Simulation summary

SrC₂O₂N₂ [R3c, rhombohedral], mobile electrons by HSE06+SOC -> 300 K Seebeck coefficient when doped to 1e+18 carriers per cubic centimeter -712 uV/K, 300 K Seebeck coefficient when doped to 1e+19 carriers per cubic centimeter -514 uV/K, 300 K Seebeck coefficient when doped to 1e+20 carriers per cubic centimeter -316 uV/K, 300 K Seebeck coefficient when doped to 1e+21 carriers per cubic centimeter -119 uV/K
SnCa₂O₄ [Pbam, orthorhombic], Ca-site Pb (Pb_Ca), site fraction 1/8 by optB86b-vdW (remark: doubtful: it includes the strain energy of another functional's geometry) -> energy of substitution 4.61 eV
MoCs₂S₄ [Pnma, orthorhombic] by r2SCAN+rVV10 -> E_f -1.19 eV per atom
GaLa₃O₆ [Cmc2₁, orthorhombic] by r2SCANh -> E_f -3.37 eV per atom
ScKO₂ [R3̄m, rhombohedral], O interstitial (Oᵢ) by r2SCAN with HSE06 band edges (remark: further charges may be stable) -> zero-phonon line energy E_ZPL for capture of a hole by the defect with charge -2 3.26 eV, reorganization energy for hole capture by the q = -2 defect 1.40 eV, mean phonon energy ħω for hole capture at q = -2 50 meV, lower bound on the HR factor for hole capture at charge -2 27.9, ΔE_b (classical, nonradiative hole capture, q = -2) 0.62 eV, luminescence band maximum for radiative capture of a hole by the defect with charge -2 1.86 eV
Cs3ReO4 [I-42m] by MACE-MPA-0 (machine-learned potential) -> average volume per atom 24.7 A^3/atom
GaAg₂BaSe₄ [I222, orthorhombic] by r2SCAN+rVV10 -> E_f -0.91 eV per atom
Ni2GaAl2 [I4mm] by r2SCAN -> ρ(300 K) for 8 nm × 8 nm wire (r2SCAN, SOC-corrected where applicable) 22.4 μΩ·cm, r2SCAN Drude scattering time τ of electrons at 300 K, including any SOC correction 11.8 fs, electrical resistivity due to phonon scattering at 77 K in the Ziman approximation, using r2SCAN with any correction for spin-orbit interaction 2.23 μΩ·cm, plasma frequency ω_p (r²SCAN, with any spin-orbit correction) 5.65 eV, r2SCAN phonon-limited temperature coefficient of resistivity α at 300 K with any correction for spin-orbit coupling 0.359 % per K, resistivity anisotropy ρ_max/ρ_min (r2SCAN, with any spin-orbit correction) 1.33
IrRhNi₂ [Pmm2, orthorhombic] by r2SCAN -> absolute local spin moment on Rh including SOC 0.25 μB, absolute local spin moment on Ir including SOC 0.15 μB
CrRh2Al8 [Immm] by r2SCAN -> shear modulus 81.5 GPa, Young modulus 202 GPa, Poisson ratio (ν) 0.24, calculated density 4.86 g/cm^3, hydrostatic bulk modulus 127 GPa, universal anisotropy index A^U 0.68
NbOCl₃ [P4̄2₁m, tetragonal], mobile electrons by r2SCAN+SOC (remark: The electrons are so heavy that they may hop rather than move in bands, which the calculation assumes) -> 300 K Seebeck coefficient when doped to 1e+18 carriers per cubic centimeter -776 uV/K, 300 K Seebeck coefficient when doped to 1e+19 carriers per cubic centimeter -578 uV/K, 300 K Seebeck coefficient when doped to 1e+20 carriers per cubic centimeter -379 uV/K, 300 K Seebeck coefficient when doped to 1e+21 carriers per cubic centimeter -182 uV/K
Y₂LaCaS₄ [P2/m, monoclinic] by r2SCAN -> volume-normalized absorption cross section of a small nanosphere in water (400–700 nm) 47 μm²/μm³, volume-normalized absorption cross section of a small nanosphere in water (700–1350 nm) 11 μm²/μm³